## Cu2Zn2MnSnO6 (Pm), start: HSE06
spin-polarised G₀W₀@HSE06 results
E(lowest unoccupied d) − E_CBM (G₀W₀/HSE06): 4.22 eV